r²SCAN+rVV10 predicts that C4Ga4Ge in P63mc has a unit cell volume of 219.6 Å³, a number of atoms in the cell of 18 and a volume per atom of 12.20 Å³.
PBE+D3(BJ) gives copper(I) iodide in P4/nmm a unit cell volume of 100.6 Å³ and a number of atoms in the cell of 4.
PET-OMat-S+D3(BJ) (machine-learned potential) gives ordered W0.25Mo0.75S2 in P-6m2 a unit cell volume of 210.2 Å³, a number of atoms in the cell of 12 and a volume per atom of 17.52 Å³.
r²SCANh gives BaThO3 in Imma a unit cell volume of 365.2 Å³ and a number of atoms in the cell of 20.
BEEF-vdW gives AgCs2F4 in Cmce a unit cell volume of 666.7 Å³ and a number of formula units Z of 4.
DFT-r2SCAN gives Au4In4SbSn3 in Pm a unit cell volume (12 atoms) of 296.0 Å³.
MACE-MPA-0 (machine-learned potential) gives nickel tungstate in P2/c (remark: not the ground state) a unit cell volume (12 atoms) of 135.4 Å³.
DFT-r2SCAN gives Ba3P6Si4 in P21/m a unit cell volume (Z = 2) of 633.4 Å³.